DFT results

DD-RSH-CAM run on NbGaSrBaO₆ (F-43m), 1 + 1 superlattice finished: theoretical band-gap energy = 5.99 eV
MS2 run on InAlGa2O6 (Cm) finished: theoretical band-gap energy = 2.56 eV
BEEF-vdW run on Nb₃MoC₂N₂ (P3m1) finished: theoretical band-gap energy = 0.00 eV
r²SCAN run on Sn₂Cd₂Sb₃N (C2) finished: theoretical band-gap energy = 0.00 eV
r²SCAN run on MgYNi2Ga2 (P-3m1), (10-10) surface, 3.6 Å film finished: theoretical band-gap energy = 0.00 eV
HSE run on ScHf3N4 (Pm-3m) finished: theoretical band-gap energy = 0.00 eV
r²SCAN run on Nb4Ge2C (Pbam) finished: theoretical band-gap energy = 0.00 eV
HSE run on Ge2PtS6 (C2/m) finished: theoretical band-gap energy = 1.89 eV